DFT results

| crystal | space group | functional | result |
|---|---|---|---|
| KCu4AsS4 | P21 | PBE+D3 | volume of the conventional unit cell (20 atoms) 373.6 Å³ |
| hexagonal rhenium telluride (ReTe2) | P6_3/mmc, no. 194 | LDA | volume of the conventional unit cell (6 atoms) 145.8 Å³ |
| Cu2InAlSe4 | I-4 | HSE06 | volume of the conventional unit cell 374.0 Å³; number of formula units Z 2 |
| anatase TiO2 | I4_1/amd, no. 141 | PBEsol | volume of the conventional unit cell 136.2 Å³; number of atoms in the cell 12 |